DFT results

CaMg30ZnO32 in P4/mmm was studied in DFT (r2SCAN), where its number of electrons in occupied 3d states per Zn atom equals 10, its zinc 3d band centre (filled states only, valence band top at zero) equals -4.17 eV, its number of electrons in occupied 2p states per O atom equals 5.5 and its oxygen 2p band centre (filled states only, valence band top at zero) equals -1.99 eV. Within hybrid DFT (HSE06), Cs2MoOF5 in I4mm is found to have a lowest q = 0 optical phonon frequency ν_opt (minus sign if imaginary) of 23.30 cm⁻¹. Within DFT (r2SCAN), Y2Ir2Ga in C2/c is found to have a real part of the dielectric constant at a wavelength of 633 nm of 1.6 and an optical dielectric constant (imaginary part, 633 nm) of 17. Within rSCAN, NbW3RuC5 in P3m1 (remark: doubtful: it includes the strain energy of another functional's geometry) is found to have a formation energy from the elements of -0.1 eV per atom. C4H10CuN2O4 in C2/m was studied in r²SCAN+rVV10, where its number of electrons in occupied 2p states per N atom equals 4.3, its nitrogen 2p band centre (filled states only, valence band top at zero) equals -6.08 eV, its number of electrons in occupied 1s states per H atom equals 0.5, its hydrogen 1s band centre (filled states only, valence band top at zero) equals -6.47 eV, its number of electrons in occupied 3d states per Cu atom equals 9.3 and its copper 3d band centre (filled states only, valence band top at zero) equals -2.02 eV. monoclinic TlGaS2 in C2/c was studied in r²SCAN+rVV10, where its incompressibility equals 40 GPa. Within hybrid DFT (HSE06), CoGaBrCl4 in P-1 is found to have a largest absolute integrated magnetization in any Co atomic sphere of 2.61 μB. LaNdCl6 in P-6 was studied in r²SCAN+rVV10 shifted to the HSE06 gap, where its n(0) equals 1.89, its electronic dielectric constant equals 3.59, its optical constant n at 589 nm equals 1.93, its zero-frequency electronic birefringence Δn(0) equals 0.037, its birefringence value (Δn) at λ = 589 nm equals 0.039 and its ν_d equals 38. Fe3Pd6Pt in P21/m was studied in DFT (r2SCAN), where its g(E_F) equals 0.54 per eV per atom. Zr2Ni3Pt3 in Pmmm was studied in DFT (r2SCAN), where its C44 equals 100 GPa, its C55 equals 110 GPa and its C66 equals 122 GPa. Sc4P3 in I-43d was studied in DFT (r2SCAN), where its interband imaginary permittivity ε″ at 3 eV equals 11 and its interband imaginary permittivity ε″ at 5 eV equals 9.3. Within DFT (r2SCAN), Na2PdH4 in P4/mmm is found to have an e-ph coupling parameter for 0.1 excess electrons per atom using the r²SCAN functional of 0.48, a r2SCAN logarithmically averaged phonon energy ħω_log with 0.1 added electrons per atom of 66.0 meV, a superconducting critical temperature T_c at an electron doping of 0.1 per atom (anisotropic theory, r2SCAN) of 7.5 K and a r2SCAN superconducting T_c for n-type doping of 0.1 electrons/atom of 6.7 K. Fe7Al3 in C2/m was studied in DFT (r2SCAN), where its incompressibility equals 151 GPa. TiCrC2 in P63/mmc was studied in DFT (r2SCAN), where its C11 equals 472 GPa, its C12 equals 104 GPa, its C13 equals 156 GPa, its C33 equals 573 GPa and its C44 equals 205 GPa. Cr2C in Fddd (under biaxial strain of -4.5% in the (001) plane, other dimensions fixed) was studied in DFT (r2SCAN), where its near-Fermi-level density of states (DOS, window half-width ≈ 0.4 eV) equals 0.640 states/eV per atom and its average of the two in-plane principal stresses (tension taken as positive) equals -46.75 GPa. Within DFT-PBEsol, CsAcSSe in R3m is found to have a lowest q = 0 optical phonon frequency ν_opt (minus sign if imaginary) of 45.68 cm⁻¹, a mean clamped-ion dielectric constant of 4.896, a static refractive index n(0) averaged over directions of 2.213 and a n_e − n_o of -0.154.